Computed values

| crystal | space group | method | unit cell volume [Å³] | number of formula units Z | volume per atom [Å³] |
|---|---|---|---|---|---|
| Sr3VSnO7 | I4mm | PBE+U | 335.0 | 2 | 13.96 |